DFT results

Pb2BiNbO6 in Amm2, orthorhombic
functional: MACE-MPA-0 (machine-learned potential)
cell volume: 352.1 Å³
number of atoms in the cell: 20

TiGe3O8 in P3121, trigonal
functional: HSE06
volume of the conventional unit cell (36 atoms): 547.6 Å³

YCu4 in I4/mmm, tetragonal
functional: r2SCAN
unit-cell volume (10 atoms): 152.2 Å³

NbAl in Pnma, orthorhombic
functional: HSE12s
volume of the conventional unit cell: 132.7 Å³
number of atoms in the cell: 8